We ran r2SCAN meta-GGA on the CuDySb2 (100) surface (P4/nmm, #129) (terminated by CuDySb2 over CuDySb2) and found that its specific surface energy is 0.87 J m⁻². We ran PET-OMat-S (machine-learned potential) on the Al2Ga2Co3 (0001) surface (R-3m, #166) (12.8 Å film) and found that its specific surface energy is 1.22 J m⁻². When the Zr3GeO (132) surface (Cmcm, #63) is calculated with r2SCAN meta-GGA, the specific surface energy is 1.78 J m⁻². We ran MACE-MPA-0 (machine-learned potential) on the (11-20) surface of Co3Cu (R-3m) (6.1 Å film) and found that its specific surface energy is 2.26 J m⁻². When the AlTi4Ge7 (114) surface (I-4m2, #119) is calculated with r2SCAN meta-GGA, the specific surface energy is 1.32 J m⁻². We ran r2SCAN meta-GGA on the CdCu2Ge4S10 (105) surface (I-42d, #122) (another cut) (remark: may be polar) and found that its specific surface energy is 0.54 J m⁻². We ran PET-OMat-S (machine-learned potential) on the Ir3Fe2 (10-11) surface (R-3m, #166) (4.6 Å film) and found that its specific surface energy is 2.50 J m⁻². When the (131) surface of ZrNi3Be2 (Cmmm) (no spin) is calculated with DFT-LDA, the specific surface energy is 2.54 J m⁻².